First-principles data

hybrid DFT (HSE06) run on monoclinic HfO₂, (Hᵢ + C_O) complex (remark: C_O–H_i(+5) may not be converged) finished: complex binding energy for (C_O-Hᵢ)⁺⁵ formed from C_O⁺⁴ + Hᵢ⁺¹ (positive = bound) = -0.40 eV
DFT (r2SCAN) run on diamond cubic Si (Fd-3m), Zn on Si's site next to interstitial F finished: complex binding energy for (Zn_Si-Fᵢ)⁺¹ formed from Zn_Si⁰ + Fᵢ⁺¹ (positive = bound) = 1.00 eV, complex binding energy for (Zn_Si-Fᵢ)⁰ formed from Zn_Si⁻¹ + Fᵢ⁺¹ (positive = bound) = 1.28 eV, complex binding energy for (Zn_Si-Fᵢ)⁻¹ formed from Zn_Si⁻² + Fᵢ⁺¹ (positive = bound) = 1.49 eV
hybrid DFT (HSE06) run on sapphire (Al₂O₃), (N_O + Ga_Al) complex finished: complex binding energy for (Ga_Al-N_O)⁺³ formed from Ga_Al⁰ + N_O⁺³ (positive = bound) = 0.22 eV, complex binding energy for (Ga_Al-N_O)⁺² formed from Ga_Al⁰ + N_O⁺² (positive = bound) = 0.21 eV, complex binding energy for (Ga_Al-N_O)⁺¹ formed from Ga_Al⁰ + N_O⁺¹ (positive = bound) = 0.14 eV, complex binding energy for (Ga_Al-N_O)⁰ formed from Ga_Al⁰ + N_O⁰ (positive = bound) = 0.11 eV, complex binding energy for (Ga_Al-N_O)⁻¹ formed from Ga_Al⁰ + N_O⁻¹ (positive = bound) = 0.33 eV
DFT (r2SCAN) run on ordered Hf₀.₅Zr₀.₅O₂ (Pc), (Ga_Hf + F_O) complex, chemically ordered alloy finished: complex binding energy for (F_O-Ga_Hf)⁺¹ formed from F_O⁺¹ + Ga_Hf⁰ (positive = bound) = 0.27 eV, complex binding energy for (F_O-Ga_Hf)⁰ formed from F_O⁺¹ + Ga_Hf⁻¹ (positive = bound) = 0.45 eV